DFT results

CaPdTe [F-43m] / HSE06 / volume of the conventional unit cell: 294.4 Å³ / number of atoms in the cell: 12 / volume per atom: 24.54 Å³